Simulation summary

Pt₂Pd₈Mg (C2/m, No. 12) was studied in r²SCAN, where its volume equals 15.0 Å³ per atom.
Within r²SCAN, ZrPd7Sb2 (I4/mmm) is found to have a volume of 18.0 Å³ per atom.